at 0 K, r2SCAN gives AgInSiTe₄ (I4̄, tetragonal) a max. clamped EO coefficient rij of 7.68 pm/V, a largest product of refractive index cubed and clamped Pockels coefficient of 217.7 pm/V and a highest ratio of constant-strain n³r to relative permittivity along the field of 18.83 pm/V.